DFT results

| Crystal | Symmetry | Case | Method | Remark | Result |
|---|---|---|---|---|---|
| La8CoNi2Ir | P2/m, #10 | - | r2SCAN | - | computed energy gap 0.00 eV |
| YP5O14 | Pnma | - | r2SCAN | - | energy above hull (E_hull) 0.0 meV/atom; cohesive energy per atom 5.58 eV/atom; crystal density 3.11 g/cc |
| Ag2Co3F8 | C2/m | - | r2SCAN+U | - | mean Bader charge on silver atoms 0.79 e; mean Bader charge on cobalt atoms 1.53 e; mean Bader charge on fluorine atoms -0.77 e |
| alpha-quartz GeO2 | P3121 | P on Ge's site next to Si on Ge's site | HSE06 | P_Ge–Si_Ge(-1) has rearranged away from the named sites; the host may rearrange around P_Ge–Si_Ge(-1) | ε(1+/1-) − Ev 5.31 eV; Ec − ε(1+/1-) 0.16 eV |
| LuScAu2O6 | P2/m, #10 | biaxial ε∥ = +1.5%, (100) plane | PET-MAD-S 1.6 (machine-learned potential) | - | wavenumber of the lowest-lying optical phonon at the Brillouin zone centre (negative if imaginary) 64.67 cm-1 |
| CdIn2SnAs4 | I-42m | - | GW (G0W0 from HSE06) | - | computed energy gap 0.38 eV |
| hexagonal La2O3 | - | K(i) migration, charge state +1 | RPA+ on HSE06's orbitals | this method missed its lab check | migration barrier in the (0 0 1) plane 1.32 eV |
| In6MoO12 | R-3, #148 | V(In), under the most favorable growth conditions for the defect | r2SCAN with HSE06 band edges | further charges may be stable | E_form (EF at midgap) 4.38 eV |